DFT results

According to r2SCAN, Ti2Ni9Ga (P4/mmm) has an E_hull of 1 meV per atom, an E_coh of 4.92 eV/atom, a density of states at the Fermi level of 0.45 per eV per atom, an unrenormalized Sommerfeld coefficient γ_0 of 12.7 mJ/(mol K²) and a density of 8.52 g/cm^3.
At the r2SCAN level, Sr2CaBN3 (P4/mmm) shows a Cv (T = 50 K) of 32.9 J/(mol K), a Cv (T = 100 K) of 75.6 J/(mol K), a Cv (T = 200 K) of 118.3 J/(mol K), a Cv (T = 298 K) of 137.2 J/(mol K), a Cv (T = 600 K) of 158.9 J/(mol K) and a Cv (T = 1000 K) of 168.0 J/(mol K).
According to PBEsol+DMFT, tetragonal Al4Ir6VTa (#139) (ε_[001] = -1.2%, uniaxial) has a Sommerfeld coefficient γ of 13.98 mJ/(mol K²).
According to PET-OMAD-S (machine-learned potential), cubic Pt2YMg (#225) has a lowest optical phonon frequency at Γ (imaginary shown as negative) of 70.89 cm-1, a directionally averaged linear coefficient of thermal expansion (CTE) at 300 K of 14.51 ppm/K, a Grüneisen γ(300 K) of 2.312, a Cp (300 K) of 98.44 J/(mol K) and an absolute entropy at 298.15 K of 168.52 J/(mol K).
At the r2SCAN level, rhombohedral SnCr2MgSe6 (#146) shows a vib. entropy (50 K) of 33 J/(mol K), a vib. entropy (100 K) of 112 J/(mol K), a vib. entropy (200 K) of 246 J/(mol K), a vib. entropy (298 K) of 337 J/(mol K), a vib. entropy (600 K) of 506 J/(mol K) and a vib. entropy (1000 K) of 632 J/(mol K).
At the r2SCAN level, Cu7In3 alloyed with Pt at 14 of 28 Cu positions shows a volume change on formation from the elements of -8.56 %, a formation enthalpy ΔH_f of -0.366 eV/atom and a ΔE vs. competing phases of 0.027 eV/atom.
According to r2SCAN, orthorhombic Pd2YbSi (#62) has an E_hull of 0.0 meV per atom, an E_coh of 4.65 eV/atom, a density of states at the Fermi level of 1.39 per eV per atom, an unrenormalized Sommerfeld coefficient γ_0 of 13.12 mJ/(mol K²), a density of 9.90 g/cm^3 and a SOC-corrected formation energy of -0.939 eV/atom.
According to r2SCAN, orthorhombic V2NbSi (#63) has an E_hull of 97 meV per atom, an E_coh of 5.55 eV/atom, a density of states at the Fermi level of 0.57 per eV per atom, an unrenormalized Sommerfeld coefficient γ_0 of 5.36 mJ/(mol K²) and a density of 6.34 g/cm^3.
At the r2SCAN+rVV10 level, Sr3Y3ScSe8 (R-3m) shows an E_hull of 37 meV per atom, an E_coh of 5.17 eV/atom, a density of states at the Fermi level of 0.29 per eV per atom, an unrenormalized Sommerfeld coefficient γ_0 of 10.2 mJ/(mol K²) and a density of 4.86 g/cm^3.
According to r2SCAN, hexagonal PtPdSi (#189) has an E_hull of 13 meV per atom, an E_coh of 5.55 eV/atom, a density of states at the Fermi level of 0.18 per eV per atom, an unrenormalized Sommerfeld coefficient γ_0 of 1.23 mJ/(mol K²), a density of 12.66 g/cm^3 and a SOC-corrected formation energy of -0.714 eV/atom.
At the r2SCAN level, orthorhombic RhFe5 (#65) shows an E_hull of 8 meV per atom, an E_coh of 4.90 eV/atom, a density of states at the Fermi level of 0.48 per eV per atom, an unrenormalized Sommerfeld coefficient γ_0 of 6.78 mJ/(mol K²) and a density of 8.59 g/cm^3.
At the r2SCAN level, MnNiCu2 (I-4m2) shows an E_hull of 65 meV per atom, an E_coh of 4.00 eV/atom, a density of states at the Fermi level of 0.36 per eV per atom, an unrenormalized Sommerfeld coefficient γ_0 of 3.40 mJ/(mol K²) and a density of 8.47 g/cm^3.
According to r2SCAN+rVV10, hexagonal Mo3InTe3 (#176) has a vib. entropy (50 K) of 51.1 J/(mol K), a vib. entropy (100 K) of 118.3 J/(mol K), a vib. entropy (200 K) of 217.0 J/(mol K), a vib. entropy (298 K) of 282.1 J/(mol K), a vib. entropy (600 K) of 400.4 J/(mol K) and a vib. entropy (1000 K) of 489.3 J/(mol K).
According to r2SCAN, cubic RhMn2Ge (#216) has an E_hull of 72 meV per atom, an E_coh of 4.29 eV/atom, a density of states at the Fermi level of 0.41 per eV per atom, an unrenormalized Sommerfeld coefficient γ_0 of 3.88 mJ/(mol K²) and a density of 8.48 g/cm^3.
According to r2SCAN, Sr2RuGa3 (P63/mmc) has an E_hull of 63 meV per atom, an E_coh of 3.47 eV/atom, a density of states at the Fermi level of 0.54 per eV per atom, an unrenormalized Sommerfeld coefficient γ_0 of 7.62 mJ/(mol K²) and a density of 6.21 g/cm^3.
At the r2SCAN+rVV10 level, monoclinic PuAgRbSe2S (#11) shows an E_hull of 17 meV per atom, an E_coh of 4.02 eV/atom, a density of states at the Fermi level of 0.24 per eV per atom, an unrenormalized Sommerfeld coefficient γ_0 of 3.36 mJ/(mol K²), a density of 6.19 g/cm^3 and a SOC-corrected formation energy of -1.337 eV/atom.